DFT results

r2SCAN shifted to the HSE06 gap predicts that NaAlP (space group C2/m) has an index of refraction at 589 nm for light polarized perpendicular to the ab-plane of 2.91, a refractive index at 589 nm for light polarized along b of 3.14 and a refractive index n along [100] at λ = 589 nm of 3.37.